First-principles data

At the DFT-PBE level, strontium dihydride (Fm-3m, no. 225) shows a cell volume V (Z = 4) of 202.0 Å³ and a volume per atom of 16.83 Å³. At the r²SCAN+D3(BJ) level, 1T-MoS2 (P-3m1) shows a unit-cell volume (Z = 1) of 52.93 Å³. According to DFT-PBEsol, ScAg2In4 (P4/mmm, no. 123) has a conventional cell volume of 150.1 Å³ and a number of formula units Z of 1. At the DFT-PBEsol level, MgBePH (P3m1, no. 156) shows a conventional cell volume (Z = 1) of 47.13 Å³ and a volume per atom of 11.78 Å³.